{"compound": "LaSn2S4", "space_group": "Cmcm", "method": "HSE06", "computed E_gap with SO coupling [eV]": 0.00}
{"compound": "SrSe3", "space_group": "P-42_1m", "method": "r2SCAN and r2SCAN+rVV10", "max. EO coefficient rij [pm/V]": 1.69, "maximum n³r [pm/V]": 38.6, "maximum electro-optic figure of merit n³r/ε (ε along the field) [pm/V]": 2.67}
{"compound": "Ca3V2Si3O12", "space_group": "P-1", "method": "r2SCAN+U", "rms atomic displacement of calcium per Cartesian direction at 298 K [Å]": 0.074, "rms atomic displacement of vanadium per Cartesian direction at 298 K [Å]": 0.057, "rms atomic displacement of silicon per Cartesian direction at 298 K [Å]": 0.057, "rms atomic displacement of oxygen per Cartesian direction at 298 K [Å]": 0.071}
{"compound": "V0.25La0.75Pd3", "space_group": "Pm-3m", "system": "random-alloy phase", "method": "r2SCAN", "atomic volume [Å³/atom]": 17.6}
{"compound": "Ca4Fe9O17", "space_group": "C2", "method": "r2SCAN", "formation energy per atom [eV per atom]": -2.10}
{"compound": "Y3Al5O12(110) grown on cubic CdS(110)", "method": "r2SCAN+rVV10 with HSE06 band edges", "valence band offset ΔEv (positive if lower in CdS) [eV]": -1.62, "conduction band offset ΔEc (positive if lower in CdS) [eV]": 2.52}
{"compound": "CuAl2-type Mo2B", "method": "r2SCAN", "(ρλ)_max (worst transport axis) [×10⁻¹⁶ Ω m²]": 8.73}
{"compound": "ordered IrGa0.2Al0.8", "space_group": "P4/mmm", "method": "r2SCAN", "electron occupation of the 5d subshell per iridium atom": 8.2, "centroid of the occupied Ir 5d PDOS (EF = 0) [eV]": -4.21, "electron occupation of the 4s subshell per gallium atom": 1.0, "centroid of the occupied Ga 4s PDOS (EF = 0) [eV]": -9.29, "electron occupation of the 4p subshell per gallium atom": 2.2, "centroid of the occupied Ga 4p PDOS (EF = 0) [eV]": -5.96}
{"compound": "CsKBr2F2", "space_group": "I4mm", "method": "r2SCAN+rVV10", "electron occupation of the 5p subshell per cesium atom": 5.9, "DOS-weighted average of E − E_VBM over occupied Cs 5p states [eV]": -5.80, "electron occupation of the 3p subshell per potassium atom": 6.0, "DOS-weighted average of E − E_VBM over occupied K 3p states [eV]": -11.62, "electron occupation of the 4p subshell per bromine atom": 5.0, "DOS-weighted average of E − E_VBM over occupied Br 4p states [eV]": -1.94}
{"compound": "Ca3HfGeO7", "space_group": "I4mm", "method": "PBEsol", "formation energy per atom [eV per atom]": -2.85}
{"compound": "In2Te", "space_group": "C2/m", "system": "under biaxial strain of -3% in the (001) plane", "method": "PBEsol", "wavenumber of the lowest-lying optical phonon at the Brillouin zone centre (negative if imaginary) [cm⁻¹]": 15.66}
{"compound": "AgZnSb", "space_group": "C2/m", "method": "r2SCAN", "ε2 at 3 eV excluding the intraband (Drude) term": 22, "ε2 at 5 eV excluding the intraband (Drude) term": 6.6}
{"compound": "ordered Cd0.25Zn0.75O", "space_group": "Pmn2_1", "method": "r2SCAN shifted to the HSE06 gap", "a-axis refractive index at 589 nm": 2.37, "index of refraction along b at a wavelength of 589 nm": 2.37, "real part of the refractive index for E ∥ c at 589 nm": 2.41}
{"compound": "Ru3Ge2", "space_group": "P4_132", "method": "r2SCAN", "formation energy per atom [eV per atom]": 0.28}
{"compound": "Cd2Mg2SeTe3", "space_group": "P3m1", "system": "shear strain of +1.5% between the [1-100] and [11-20] directions", "method": "PBEsol", "wavenumber of the lowest-lying optical phonon at the Brillouin zone centre (negative if imaginary) [cm⁻¹]": 22.82}
{"compound": "Ag6CoF12", "space_group": "P-1", "method": "r2SCAN+U", "C11 [GPa]": 88.1, "C12 [GPa]": 59.8, "C13 [GPa]": 60.9, "C22 [GPa]": 88.2, "C23 [GPa]": 63.9, "C33 [GPa]": 92.5}
{"compound": "AgMg2InSe4", "space_group": "Cm", "system": "temperature: 300 K", "method": "r2SCAN+rVV10", "percentage ratio of third-order to harmonic forces under classical thermal sampling": 24, "% of heat-carrying phonon scattering from 4ph processes": 31, "coherence contribution to lattice thermal conductivity in percent": 11}
{"compound": "C7H14ClNS2Sn", "space_group": "P-1", "method": "HSE06", "computed bandgap [eV]": 4.55}
{"compound": "Sc3Rh", "space_group": "Immm", "method": "r2SCAN", "DOS at the Fermi level [per eV per atom]": 0.85}
{"compound": "ScGaSi", "space_group": "Cmcm", "method": "r2SCAN", "ε2 at 3 eV excluding the intraband (Drude) term": 16, "ε2 at 5 eV excluding the intraband (Drude) term": 11}
{"compound": "Y4RhAl", "space_group": "F-43m", "system": "(110) facet, terminated by 4 Y over Y and, on the other side, terminated by Al over Y6Rh2Al2", "method": "r2SCAN", "averaged surface energy E_surf [J/m^2]": 1.27, "mean tensile surface stress τ (in-plane average) [N/m]": 0.8}
{"compound": "Rb2CuF5", "space_group": "P4/mmm", "method": "r2SCAN", "max. atomic spin moment ms [μB]": 1.156}
{"compound": "Ca4EuO(BO3)3", "space_group": "Cm", "method": "r2SCAN", "electron effective mass m* [m_0]": 41.00}
{"compound": "MgHg4S5", "space_group": "I-4m2", "method": "r2SCAN+rVV10", "shear modulus G [GPa]": 14.3, "Young's modulus (Y) [GPa]": 39.9, "transverse contraction ratio": 0.39, "theoretical density [g/cc]": 6.57, "bulk modulus −V(∂P/∂V) [GPa]": 61.5, "universal anisotropy": 1.5}